Computed values

amorphous SiC0.176 (2.364 g/cm3)
functional: r²SCAN with HSE06's shift
remark: a learned potential made the glass; this method failed a lab check: refractive index
refractive index at 633 nm: 3.972

amorphous B0.582C0.418:H (33 at.% H, 1.824 g/cm3)
functional: r²SCAN with HSE06's shift
remark: a learned potential made the glass; this method failed a lab check: refractive index
refractive index at 633 nm: 2.474

amorphous Zn-Al-O (cation ratio Zn:Al = 74:26)
functional: r²SCAN with HSE06's shift
remark: a learned potential made the glass
refractive index at 633 nm: 1.895

amorphous Sn45Zn23Ge21Si11 oxide
functional: r²SCAN with HSE06's shift
remark: a learned potential made the glass
refractive index at 633 nm: 1.893

amorphous In-Ga-Si-O (cation ratio In:Ga:Si = 53:37:10)
functional: r²SCAN with HSE06's shift
remark: a learned potential made the glass
refractive index at 633 nm: 1.976

amorphous C58Si42 at 2.236 g/cm³
functional: r²SCAN with HSE06's shift
remark: a learned potential made the glass; this method failed a lab check: refractive index
refractive index at 633 nm: 2.727

amorphous IGTO (In:Ga:Sn = 43:39:18)
functional: r²SCAN with HSE06's shift
remark: a learned potential made the glass
refractive index at 633 nm: 2.034

amorphous Sn54Ga21Al13In12 oxide
functional: r²SCAN with HSE06's shift
remark: a learned potential made the glass
refractive index at 633 nm: 2.004

amorphous Sn-Ga-Zn-In-O (cation ratio Sn:Ga:Zn:In = 56:22:13:9)
functional: r²SCAN with HSE06's shift
remark: a learned potential made the glass
refractive index at 633 nm: 2.057

amorphous Sn38Ga26In20Zn16 oxide
functional: r²SCAN with HSE06's shift
remark: a learned potential made the glass
refractive index at 633 nm: 2.052

amorphous Zn52Ga48 oxide
functional: r²SCAN with HSE06's shift
remark: a learned potential made the glass
refractive index at 633 nm: 1.935